Compound & Method & Remark & Result & observed \\
\hline
Fm-3m SrTe(100)/P4/nmm BaHfN2(001) heterojunction & r²SCAN+rVV10 with HSE06 band edges & - & E_v(film) - E_v(substrate) -1.55 eV; E_c(film) - E_c(substrate) -1.49 eV & - \\
F-43m CdTe(100)/P4/nmm ThOTe(001) heterojunction & r²SCAN+rVV10 with HSE06 band edges & - & E_v(film) - E_v(substrate) 0.556 eV; E_c(film) - E_c(substrate) 1.31 eV & - \\
I4/mmm Ba2ZrO4(001)/P4mm BaTiO3(100) heterojunction & r²SCAN+rVV10 with HSE06 band edges & - & E_v(film) - E_v(substrate) -0.31 eV; E_c(film) - E_c(substrate) 1.01 eV & - \\
R-3m LaSb5O12(10-14) on P-4m2 AlGaAs2(100) [zincblende (110)] & r²SCAN+rVV10 with HSE06 band edges & - & E_v(film) - E_v(substrate) -2.98 eV; E_c(film) - E_c(substrate) -0.0263 eV & - \\
P3121 B2O3(01-11)/F-43m ZrCoBi(110) heterojunction & r²SCAN+rVV10 with HSE06 band edges & - & E_v(film) - E_v(substrate) -4.74 eV; E_c(film) - E_c(substrate) 2.47 eV & - \\
I-42d ZnSiAs2(100)/Fd-3m Si(100) heterojunction, lattice match 2 & r²SCAN+rVV10 with HSE06 band edges & this method missed its lab check & E_v(film) - E_v(substrate) 0.23 eV; E_c(film) - E_c(substrate) 0.81 eV & - \\
F-43m ZnS(110) on Pm-3m LaAlO3(110), fit 2 & r²SCAN+rVV10 with HSE06 band edges & - & E_v(film) - E_v(substrate) 1.51 eV; E_c(film) - E_c(substrate) 0.0443 eV & - \\
P-3m1 ZrS2(0001) on Pnma CaSc2O4(001) & r²SCAN+rVV10 with HSE06 band edges & - & E_v(film) - E_v(substrate) 0.07 eV; E_c(film) - E_c(substrate) -3.46 eV & - \\
Pm-3m Ca3PN(110)/Fm-3m SnTe(110) heterojunction & r²SCAN+rVV10 with HSE06 band edges & - & E_v(film) - E_v(substrate) 0.393 eV; E_c(film) - E_c(substrate) 1.76 eV & - \\
R-3m KHoS2(0001)/Pnma Ca2GeO4(101) heterojunction & r²SCAN+rVV10 with HSE06 band edges & 4f levels left out & E_v(film) - E_v(substrate) 1.79 eV; E_c(film) - E_c(substrate) -0.48 eV & - \\
P-4m2 HgCdTe2(100) [zincblende (110)]/F-43m BAs(110) heterojunction, lattice match 2 & r²SCAN+rVV10 with HSE06 band edges & - & E_v(film) - E_v(substrate) -0.470 eV; E_c(film) - E_c(substrate) -1.79 eV & - \\
I-42d AgGaS2(101)/I-42d AgAlTe2(101) heterojunction & r²SCAN+rVV10 with HSE06 band edges & - & E_v(film) - E_v(substrate) -0.70 eV; E_c(film) - E_c(substrate) -0.39 eV & - \\
F-43m BeTe(100) on I-42d ZnSiAs2(100), fit 4 & r²SCAN+rVV10 with dielectric-dependent hybrid r²SCAN band edges & not checked against measurements & E_v(film) - E_v(substrate) 0.10 eV; E_c(film) - E_c(substrate) 1.06 eV & - \\
I-42d CuInS2(110)/Pnma YF3(010) heterojunction & r²SCAN+rVV10 with HSE06 band edges & - & E_v(film) - E_v(substrate) 5.30 eV; E_c(film) - E_c(substrate) -3.83 eV & - \\
F-43m TmNiSb(110)/P213 FeSi(110) heterojunction & r²SCAN+rVV10 with HSE06 band edges & 4f levels left out & E_v(film) - E_v(substrate) 0.255 eV; E_c(film) - E_c(substrate) -0.817 eV & - \\
Pm-3m ScF3(110) on F-43m BeSe(110) & r²SCAN+rVV10 with HSE06 band edges & - & E_v(film) - E_v(substrate) -5.91 eV; E_c(film) - E_c(substrate) -0.46 eV & - \\
R-3m AgScO2(01-12) on Pmc21 ScAlN2(010) [wurtzite (10-10)], fit 2 & r²SCAN+rVV10 with HSE06 band edges & - & E_v(film) - E_v(substrate) -0.901 eV; E_c(film) - E_c(substrate) -1.59 eV & - \\
F-43m GaAs(110)/F-43m AlP(110) heterojunction & r²SCAN+rVV10 with HSE06 band edges & - & E_v(film) - E_v(substrate) 1.20 eV; E_c(film) - E_c(substrate) 0.24 eV & - \\
Cmcm Sr3Sn2O7(100)/F-43m AlAs(100) heterojunction & r²SCAN+rVV10 with HSE06 band edges & - & E_v(film) - E_v(substrate) -3.04 eV; E_c(film) - E_c(substrate) -0.89 eV & - \\
F-43m BN(110) on I4/mmm PbF4(001) & r²SCAN+rVV10 with HSE06 band edges & - & E_v(film) - E_v(substrate) 2.31 eV; E_c(film) - E_c(substrate) 4.35 eV & - \\
I-42d ZnSnP2(100)/I-42d MgSiAs2(001) heterojunction, lattice match 3 & r²SCAN+rVV10 with dielectric-dependent hybrid r²SCAN band edges & not checked against measurements & E_v(film) - E_v(substrate) 0.18 eV; E_c(film) - E_c(substrate) -0.01 eV & - \\
F-43m GaSb(110)/F-43m ZnTe(110) heterojunction & r²SCAN+rVV10 with dielectric-dependent hybrid r²SCAN band edges & - & E_v(film) - E_v(substrate) 0.90 eV & the interface of GaSb with ZnTe: valence band offset = 0.34 eV (in size, crystalline ZnTe on GaSb(110), photoemission) \\
R-3m ScAlCO(10-11)/I-42d ZnCN2(110) heterojunction & r²SCAN+rVV10 with HSE06 band edges & - & E_v(film) - E_v(substrate) 2.30 eV; E_c(film) - E_c(substrate) -1.45 eV & - \\
Fd-3m Si(110)/P63mc AlN(11-20) heterojunction & r²SCAN+rVV10 with HSE06 band edges & - & E_v(film) - E_v(substrate) 2.91 eV; E_c(film) - E_c(substrate) -1.62 eV & the interface of Si with AlN: valence band offset = 2.8 eV (in size, film, XPS), conduction band offset = 2.3 eV (AlN's edge is the higher, film, evaluated from XPS band alignment) \\
I4/mcm KN3(112) on F-43m GaAs(100) & r²SCAN+rVV10 with HSE06 band edges & - & E_v(film) - E_v(substrate) -2.65 eV; E_c(film) - E_c(substrate) 1.57 eV & - \\
P42/mmc PtS(110)/C2/c Nb2O5(001) heterojunction & r²SCAN+rVV10 with HSE06 band edges & - & E_v(film) - E_v(substrate) 2.76 eV; E_c(film) - E_c(substrate) 0.22 eV & - \\
Pnma TcP3(100)/P63mc ZnO(10-10) heterojunction & r²SCAN+rVV10 with HSE06 band edges & - & E_v(film) - E_v(substrate) 2.02 eV; E_c(film) - E_c(substrate) 0.452 eV & - \\
F-43m InP(110)/F-43m CdS(110) heterojunction & HSE & - & E_v(film) - E_v(substrate) 0.92 eV & the interface of InP with CdS: valence band offset = 0.77 eV (in size, (100) face, crystalline CdS on InP(100), photoemission) \\
Fm-3m KF(100)/Fm-3m RbCl(100) heterojunction & r²SCAN+rVV10 with HSE06 band edges & - & E_v(film) - E_v(substrate) -0.864 eV; E_c(film) - E_c(substrate) 1.24 eV & - \\
P-3m1 Ge2Sb2Te5(0001)/P21/c TaON(100) heterojunction & r²SCAN+rVV10 with HSE06 band edges & - & E_v(film) - E_v(substrate) 2.66 eV; E_c(film) - E_c(substrate) -0.0834 eV & - \\
P63/mmc WSe2(0001)/Pnma SrCO3(001) heterojunction & r²SCAN+rVV10 with HSE06 band edges & - & E_v(film) - E_v(substrate) 0.79 eV; E_c(film) - E_c(substrate) -4.20 eV & - \\
R-3c Al2O3(0001) on Immm RbO(011) & r²SCAN+rVV10 with HSE06 band edges & - & E_v(film) - E_v(substrate) -2.39 eV; E_c(film) - E_c(substrate) 2.31 eV & - \\